Computed values

formula & symmetry & theory & remark & direct absorption edge (α = 1 μm⁻¹) [eV] & calculated excess of the optical onset over the energy gap [eV] & direct absorption edge (α = 10 μm⁻¹) [eV] & coefficient of direct absorption for 589 nm light [per μm] & ideal solar cell efficiency for a 0.5 μm thick absorber with direct absorption only [%] \\
\hline
KGaNpO$_{5}$ & C2/c & r²SCAN shifted to the HSE06 gap & - & 4.30 & 0.70 & 4.49 & 0.00 & 0.0 \\
KSnCl$_{2}$F & P2$_{1}$/m & r²SCAN+rVV10 shifted to the HSE06 gap & - & 4.27 & 0.31 & 4.62 & 0.00 & 0.0 \\
CHCuN$_{7}$ & P2$_{1}$2$_{1}$2$_{1}$ & r²SCAN+rVV10 shifted to the HSE06 gap & - & 3.28 & 0.12 & 3.28 & 0.00 & 2.3 \\
Zn$_{7}$(SO$_{4}$)$_{2}$(OH)$_{10}$ & P$\bar{1}$ & r²SCAN shifted to the HSE06 gap & - & 5.93 & 0.79 & 7.01 & 0.00 & 0.0 \\
Cs$_{2}$TlSbF$_{6}$ & R3 & r²SCAN shifted to the HSE06 gap+SOC & - & 4.51 & 0.03 & 5.03 & 0.00 & 0.0 \\
lead zirconium oxide & R$\bar{3}$c & r²SCAN shifted to the HSE06 gap+SOC & - & 3.41 & 0.00 & 3.80 & 0.00 & 1.6 \\
La$_{2}$CuZrO$_{6}$ & P2$_{1}$/m & r²SCAN shifted to the HSE06 gap & - & 3.29 & 0.10 & 3.57 & 0.00 & 2.3 \\
LTO lanthanum copper oxide & - & r²SCAN shifted to the HSE06 gap & - & 3.49 & 0.22 & 3.60 & 0.00 & 1.2 \\
MnGeS$_{3}$ & P2$_{1}$/c & r²SCAN+rVV10 shifted to the HSE06 gap & - & 3.13 & 0.28 & 3.47 & 0.00 & 3.0 \\
NaCeIn$_{2}$I$_{6}$ & R3 & r²SCAN+U shifted to the HSE06 gap & - & 3.53 & 0.27 & 4.69 & 0.00 & 0.8 \\
Cs$_{2}$NaTlCl$_{4}$ & P2/m & r²SCAN+rVV10 shifted to the HSE06 gap & - & 4.80 & 0.26 & 5.22 & 0.00 & 0.0 \\
BaSrNi$_{4}$V$_{4}$O$_{16}$ & I$\bar{4}$c2 & r²SCAN+U shifted to the HSE06 gap & - & 4.39 & 0.06 & 4.50 & 0.00 & 0.0 \\
Lu$_{2}$WO$_{6}$ & P2/c & r²SCAN shifted to the HSE06 gap & - & 4.79 & 0.05 & 4.97 & 0.00 & 0.0 \\
Cs2Ge3Br8 & C2/m & r²SCAN+rVV10 shifted to the HSE06 gap & - & 3.75 & 0.32 & 4.02 & 0.00 & 0.6 \\
scheelite-type neodymium(III) arsenate & - & r²SCAN shifted to the HSE06 gap & 4f levels left out & 6.25 & 0.04 & 6.66 & 0.00 & 0.0 \\
ErCo(CN)$_{6}$·4H$_{2}$O & Cmcm & r²SCAN+rVV10 shifted to the HSE06 gap & 4f levels left out & 6.96 & 0.19 & 7.65 & 0.00 & 0.0 \\
C$_{5}$H$_{6}$BiCl$_{4}$N & Cc & r²SCAN+rVV10 shifted to the HSE06 gap & - & 4.16 & 0.14 & 4.83 & 0.00 & 0.0 \\
SmP5O14 & P21/c & r²SCAN shifted to the HSE06 gap & 4f levels left out & 8.21 & 0.67 & 8.68 & 0.00 & 0.0 \\
Nd$_{2}$CuGe$_{2}$O$_{8}$ & Cm & r²SCAN shifted to the HSE06 gap & 4f levels left out & 4.08 & 0.12 & 4.09 & 0.00 & 0.0 \\
indium orthovanadate & Pnc2 & r²SCAN shifted to the HSE06 gap & - & 3.83 & 0.14 & 3.95 & 0.00 & 0.2 \\
FrCuH4 & C2/m & r²SCAN shifted to the HSE06 gap & - & 2.85 & 0.13 & 4.27 & 0.00 & 5.6 \\
ScIn(PO$_{4}$)$_{2}$ & I$\bar{4}$m2 & r²SCAN shifted to the HSE06 gap & - & 6.56 & 0.61 & 6.73 & 0.00 & 0.0 \\
Li$_{4}$Ho$_{3}$TmS$_{8}$ & R$\bar{3}$m & r²SCAN shifted to the HSE06 gap & 4f levels left out & 3.92 & 1.03 & 3.98 & 0.00 & 0.1 \\
trinickel tellurate & R$\bar{3}$ & r²SCAN+U shifted to the HSE06 gap & - & 4.00 & 0.24 & 4.85 & 0.00 & 0.1 \\
CmBrCl$_{2}$ & Pm & r²SCAN+rVV10 shifted to the HSE06 gap & - & 5.09 & 0.04 & 5.18 & 0.00 & 0.0 \\
KTlBeF$_{6}$ & P2$_{1}$/m & r²SCAN shifted to the HSE06 gap & - & 5.63 & 0.27 & 5.85 & 0.00 & 0.0 \\
C17H13AgClN3S & P-1 & r²SCAN+rVV10 shifted to the HSE06 gap & - & 3.75 & 0.08 & 4.35 & 0.00 & 0.3 \\
YBeF$_{5}$ & C2/c & r²SCAN shifted to the HSE06 gap & - & 10.24 & 0.40 & 10.62 & 0.00 & 0.0 \\
Ba$_{4}$Sr$_{2}$Y$_{3}$Sb$_{3}$O$_{18}$ & P1 & r²SCAN shifted to the HSE06 gap & - & 6.18 & 0.49 & 6.63 & 0.00 & 0.0 \\
CaLa2PtO6 & P21/c & r²SCAN shifted to the HSE06 gap & - & 4.20 & 0.13 & 4.69 & 0.00 & 0.0 \\
C$_{8}$H$_{5}$NO$_{6}$ & C2/c & r²SCAN+rVV10 shifted to the HSE06 gap & - & 4.51 & 0.00 & 4.60 & 0.00 & 0.0 \\
K$_{3}$Mg$_{2}$PdF$_{9}$ & P$\bar{3}$m1 & r²SCAN shifted to the HSE06 gap & - & 4.28 & 0.07 & 6.81 & 0.00 & 0.0 \\